Simulation summary

formula	space group	system	functional	remark	result
BiMg2O2(PO4)	Pnma	self-trapped hole	DFT (r2SCAN)	-	trapping energy 0.78 eV; Et − Ev 1.87 eV; structural distortion energy ΔE_dist 1.09 eV
tetragonal Cd₂GeSiP₄	I4̄	excess electron self-trapped as a small polaron	DFT (r2SCAN)	no self-trapped carrier was found	trapping energy 0.00 eV
hexagonal Y₃CuGeS₇	P6₃	excess electron self-trapped as a small polaron	DFT (r2SCAN)	-	trapping energy 0.18 eV; energy level below the conduction band minimum 0.75 eV; structural distortion energy ΔE_dist 0.57 eV
triclinic Ba₃Nb₂O₂(PO₄)₄	P1̄	self-localized hole	DFT (r2SCAN)	-	trapping energy 1.08 eV; Et − Ev 2.66 eV; structural distortion energy ΔE_dist 1.58 eV
rhombohedral RbPt₂S₃	R3̄m	self-localized hole	DFT (r2SCAN)	no self-trapped carrier was found	trapping energy 0.00 eV
ordered inverse spinel dizinc stannate	P4₁22	self-localized hole	DFT (r2SCAN)	-	trapping energy 0.42 eV; Et − Ev 1.08 eV; structural distortion energy ΔE_dist 0.66 eV
tetragonal Ag₅(PO₄)Se	P4/nmm	self-localized hole	DFT (r2SCAN)	no self-trapped carrier was found	trapping energy 0.00 eV
half-Heusler ScNiSb	F4̄3m	self-localized hole	DFT (r2SCAN)	no self-trapped carrier was found	trapping energy 0.00 eV
monoclinic Te₂O₅ (tellurium pentoxide)	P2₁	self-localized hole	DFT (r2SCAN)	-	trapping energy 0.44 eV; Et − Ev 1.69 eV; structural distortion energy ΔE_dist 1.25 eV
hexagonal rubidium magnesium trifluoride	-	excess electron self-trapped as a small polaron	DFT (r2SCAN)	no self-trapped carrier was found	trapping energy 0.00 eV